Simulation summary

- FeCl₃ (R3̄): PBE crystallographic density Dx 2.43 g cm⁻³, E_hull (compound itself excluded from the hull) -124 meV atom⁻¹, cohesive energy per atom 3.07 eV/atom [expt.: density 2.898 g/cm³ (298 K), cohesive energy 1180.8 kJ/mol, or 3.0595 eV per atom (standard enthalpy of atomisation at 298 K)]
- perovskite KNiF₃ (Pm3̄m): r²SCAN+rVV10 crystallographic density Dx 4.09 g cm⁻³, E_hull (compound itself excluded from the hull) -27 meV atom⁻¹, cohesive energy per atom 4.38 eV/atom [expt.: density 3.99 g/cm³ (perovskite)]
- KLa₂MnS₅ (I4/mcm): r2SCAN crystallographic density Dx 3.99 g cm⁻³, E_hull (compound itself excluded from the hull) 74 meV atom⁻¹, cohesive energy per atom 4.84 eV/atom, density of states at the Fermi energy 0.46 per eV per atom
- orthorhombic perovskite CsPbCl₃: r²SCAN+rVV10 crystallographic density Dx 4.29 g cm⁻³, E_hull (compound itself excluded from the hull) 10 meV atom⁻¹, cohesive energy per atom 3.39 eV/atom [expt.: density 4.24 g/cm³ (orthorhombic, 298 K)]